Simulation summary

r²SCAN+rVV10 gives CuAlP2Se6 in R3 a modulus of the aluminum nuclear quadrupole coupling e²Qq/h of 0.638 MHz and a highest-frequency Al NQR line of 0.191 MHz.

r²SCAN+rVV10 shifted to the HSE06 gap gives RbMgInP2 in C2/m a theoretical energy difference ΔE (absorption onset minus band gap) of 0.06 eV, a direct absorption edge (α = 10 μm⁻¹) of 2.98 eV, a 589 nm absorption coefficient due to k-conserving transitions of 3.8 per μm and an ideal solar conversion efficiency of a 0.5 micron thick PV cell without phonon-assisted absorption of 24.7 %.

r²SCAN+rVV10 predicts that SrNbO3(100) [Pnma] on an AgScO2(0001) [R-3m] substrate (remark: this method failed a lab check: work of separation) has a work of separation (WoS) of 2.05 J/m^2.

r²SCAN+rVV10 gives CuNb in No. 59 a shear elastic modulus of 58 GPa and an elastic modulus of 157 GPa.

r²SCAN+rVV10 gives ordered InSb0.5P0.5 in No. 122 (at 300 K) an intragrain lattice thermal conductivity along a for a grain size of 100 nm of 4.8 W/m-K, a single-grain lattice thermal conductivity κ_l (b axis, 100 nm grain) of 4.8 W/m-K and a κ_L along c in a single 100 nm grain of 4.0 W/m-K.

r²SCAN+rVV10 predicts that C6H4Ag2N8 in No. 33 has an electron band mass of 5.30 mₑ.

DFT (r2SCAN) gives Al2GaCuLa in No. 44 an EFG V_zz (La) of 6.05 ×10²¹ V/m², an EFG asymmetry parameter η at the La site of 0.07, a modulus of the lanthanum nuclear quadrupole coupling e²Qq/h of 30.2 MHz, a highest-frequency La NQR line of 6.46 MHz, an EFG V_zz (Cu) of -0.28 ×10²¹ V/m² and an EFG asymmetry parameter η at the Cu site of 0.36.

DFT (r2SCAN) gives ZrCaTeO6 in No. 163 an elastic modulus c11 of 242 GPa, an elastic modulus c12 of 120 GPa, an elastic modulus c13 of 56.1 GPa, an elastic modulus c33 of 103 GPa, an elastic modulus c44 of 45.0 GPa and an elastic modulus c15 of 9.1 GPa.

mBEEF gives Al3B4Sb5As2 in Imm2 a mean atomic volume of 20.9 Å³ per atom.

DFT (r2SCAN) gives GaRb3F6 in No. 225 a magnetic moment per atom of 0.00 μB per atom.

hybrid DFT (HSE06) gives Si vacancy in BaSiN2 in Cmce an ε(4+/3+) − E_v of 0.59 eV, an E_c − ε(4+/3+) of 3.54 eV, an ε(+/0) − E_v of 1.63 eV, an E_c − ε(+/0) of 2.49 eV, an ε(0/3-) − E_v of 1.81 eV and an E_c − ε(0/3-) of 2.31 eV.

DFT (r2SCAN) gives Ir4CoLa2P3 in No. 115 a magnetic moment per atom of 0.25 μB per atom.

DFT (PBEsol) predicts that Mo5Pd in Cmmm has a near-Fermi-level density of states (DOS, window half-width ≈ 0.2 eV) of 0.924 states/eV per atom.

DFT (r2SCAN) gives InY3 in No. 194 an EFG V_zz (Y) of 0.90 ×10²¹ V/m², an EFG asymmetry parameter η at the Y site of 0.62, an EFG V_zz (In) of 0.87 ×10²¹ V/m², an EFG asymmetry parameter η at the In site of 0.00, a modulus of the indium nuclear quadrupole coupling e²Qq/h of 16.3 MHz and a highest-frequency In NQR line of 2.71 MHz.

r²SCAN+rVV10 predicts that Y3Te2S in No. 139 has an EFG V_zz (Te) of 10.3 ×10²¹ V/m², an EFG asymmetry parameter η at the Te site of 0.00, an EFG V_zz (S) of -4.84 ×10²¹ V/m², an EFG asymmetry parameter η at the S site of 0.00, a modulus of the sulfur nuclear quadrupole coupling e²Qq/h of 8.13 MHz and a highest-frequency S NQR line of 4.06 MHz.

PBEsol+DMFT gives Ti3Te4 in No. 148 (-1% biaxial strain in the (0001) plane) a maximum dynamically screened moment of a d shell in the paramagnetic state of 0.286 Bohr magnetons, an instantaneous d-shell moment (maximum over sites) of 1.625 Bohr magnetons and a m*/m_band of 1.281.

r²SCAN with HSE06 band edges predicts that Tb on Hf's site in HfGeO4 in I41/a has an unpaired electron count excluding 4f shells at charge +1 of 0.00, an unpaired electron count excluding 4f shells at charge 0 of 1 and an unpaired electron count excluding 4f shells at charge -1 of 0.00.

OFR2 predicts that Sn3C in No. 186 has a near-Fermi-level density of states (DOS, window half-width ≈ 0.2 eV) of 0.475 states/eV per atom.

r²SCAN+U predicts that AlMnB3O7 in No. 12 has a mean atomic volume of 8.2 Å³ per atom.

PET-OMAD-S (machine-learned potential) predicts that CSi3 in No. 164 has an incompressibility of 115 GPa.

r²SCAN+U gives CrCaSi2O6 in No. 61 a maximum local spin magnetic moment μ_spin within a sphere of 3.09 Bohr magnetons and a min E(other magnetic orders) − min E(altermagnetic orders) of -0.4 meV per magnetic atom.

DFT (r2SCAN) gives Zr2As in No. 139 a density of states at the Fermi level of 0.61 per eV per atom.

DFT (r2SCAN) predicts that SnTaP3O12 in No. 161 (remark: has imaginary modes) has a most negative vibrational frequency of the lattice of -48 cm^-1 and a maximum phonon frequency of 1291 cm^-1.

DFT (r2SCAN) gives CaRh6Ge4 in P-6m2 an average interband dielectric loss factor ε″ over the 800–2500 nm band of 36.